DFT results

Calculations on a ZrSi2/InGaP2(001) stack with DFT-r2SCAN yield an interfacial energy σ of -0.55 J/m^2.
With DFT-r2SCAN, we obtain for an Ag/ZnSe(001) stack an interfacial energy σ of 0.76 J/m^2.
With DFT-r2SCAN, we obtain for Sm on 4H-SiC(0001) an interfacial energy σ of 0.54 J/m^2.
Calculations on a Pd3P/β-Ga2O3(100) stack with DFT-r2SCAN yield an interfacial energy σ of 1.64 J/m^2.